DFT results

Q: What does r²SCAN give for Sc3Hf3FeBi2 (P-62m)?
A: The cell volume per atom is 22.7 Å³ per atom.

Task: estimate the r²SCAN result for VCr14Mn (Cmmm).
Answer: cell volume per atom 13.0 Å³ per atom